{"compound": "Hf5Ge4", "space_group": "P2_1/c, no. 14", "method": "DFT (r2SCAN)", "unit-cell volume [Å³]": 334.1, "number of formula units Z": 2}
{"compound": "ScZn2Te3F", "space_group": "P-6m2, no. 187", "method": "optB88-vdW", "unit-cell volume (Z = 1) [Å³]": 154.9}
{"compound": "YCoGe2", "space_group": "Cmcm, no. 63", "method": "hybrid DFT (HSE06)", "unit-cell volume (Z = 4) [Å³]": 277.7}
{"compound": "Bi2S2Se", "space_group": "P2/m", "method": "MACE-MPA-0+D3(BJ) (machine-learned potential)", "unit-cell volume [Å³]": 264.5, "number of atoms in the cell": 10, "volume per atom [Å³]": 26.45}